{"formula": "InGa2AlN2As2", "sg": "Cm", "xc": "DFT (r2SCAN)", "avg. NN distance at the N site (4 neighbors) [angstrom]": 2.059}